DFT results

At the DFT (r2SCAN) level, Y16Zr15SnO56 [No. 166] shows a magnetic moment per formula unit of 0.00 μB.
At the r2SCAN+rVV10 level, Ag2Ti2VO6(PO4) [Pna21] shows a magnetic moment per formula unit of 0.00 μB.